Calculations on interstitial Cd in HgCd3Se4 (Pmn21) (in the growth that favours it most) with r2SCAN+rVV10 with HSE06 band edges (remark: further charges may be stable) yield a defect formation energy at mid-gap of 1.07 eV. Calculations on ScB$_{9}$N (No. 166) with r2SCAN yield a reflectivity at 450 nm of 27 %, a reflectivity at 550 nm of 24 %, a reflectivity at 633 nm of 18 % and a reflectivity at 650 nm of 19 %.